Q: What does the study of adsorption in HSE06 (starting from r2SCAN+rVV10's structures) give for a (100) slab of strontium lanthanum telluride SrLa2Te4 (I-42d) (remark: at this coverage)?
A: The H adsorption energy (HSE06) is 1.03 eV.

Q: What does the study of adsorption in HSE06 (starting from r2SCAN's structures) give for a (001) slab of strontium gallium oxide Sr3Ga2O6 (I4/mmm) (remark: at this coverage)?
A: The H adsorption energy (HSE06) is 0.97 eV.

Q: What does the study of adsorption in HSE06 (starting from r2SCAN's structures) give for a (110) slab of ordered Hf0.5Zr0.5Ru (Fm-3m)?
A: The H adsorption energy (HSE06) is -1.262 eV.

Task: estimate the the study of adsorption in HSE06 (starting from r2SCAN's structures) result for a (001) slab of Au1 Br7 C4 Hf8 P1 (Cm).
Answer: H adsorption energy (HSE06) -0.02 eV, E_ads of OH (HSE06) 0.63 eV and HSE06 adsorption energy difference E_ads(H) − E_ads(OH) -0.65 eV